Simulation summary

1. As3 Ga1 In3 Sb1 in Pm, No. 6: PET-OMat-S (machine-learned potential) unit-cell volume (8 atoms) 238.7 Å³, volume per atom 29.83 Å³